Calculations on Hf₂Mn₃Si [#194] with r2SCAN yield a magnetic moment per atom of 0.24 μB per atom. Calculations on CaCe₂S₂F₄ [#139] with r2SCAN yield a magnetic moment per atom of 0.22 μB per atom. Calculations on HoTiFe₈Co₃ [#44] with r2SCAN (remark: 4f moments left out) yield a magnetic moment per atom of 1.81 μB per atom. Calculations on MnFe₂Al₃ [#65] (at p = 6 GPa) with WC yield a magnetic moment per atom of 0.51 μB per atom.